Computed values

Cs2NaTlBr6 (space group Fm-3m, No. 225) was studied in r²SCAN, where its total magnetic moment equals 0.00 μB per formula unit.
Within DFT-LDA, TiAg3 (space group I4/mmm, No. 139) is found to have a magnetic moment of 0.00 μB/formula unit.
Within HSE06+D3, (NH4)2ThW6(S2)6(S6)S2Br14 (space group R-3) is found to have a magnetic moment per formula unit of 0.00 μB.
MnCo2PtNi4 (space group P4/mmm, No. 123) was studied in PBEsol+SOC (remark: another spin order may be lower), where its net moment equals 8.57 μB/formula unit.
CoPtNi (space group Imm2) was studied in GGA-PBEsol, where its net magnetic moment equals 2.82 μB per formula unit.
MgCrVO4 (space group Imma, No. 74) was studied in r2SCAN+U, where its net magnetic moment equals 1.00 μB per formula unit.
pyrochlore bismuth zirconate was studied in HSEsol, where its magnetic moment equals 0.00 μB per formula unit.
CaTiCd4Sb4 (space group P2/m, No. 10) was studied in rSCAN (remark: another spin order may be lower), where its magnetic moment equals 1.92 μB/formula unit.